Compound	Space group	Functional	Result
RbK2NaBr4 (rubidium potassium sodium bromide)	No. 10	rSCAN	cell volume 280.7 Å³; number of formula units Z 1
PdPt2Sb2 (palladium platinum antimonide)	No. 166	DFT-r2SCAN	cell volume (hexagonal axes) 299.1 Å³; number of atoms in the cell 15
CdHfO3 (cadmium hafnium oxide)	No. 62	DFT-r2SCAN	cell volume 248.8 Å³; number of formula units Z 4; volume per atom 12.44 Å³
MnIr7N16 (manganese iridium nitride)	No. 1	DFT-r2SCAN	cell volume 218.2 Å³; number of atoms in the cell 24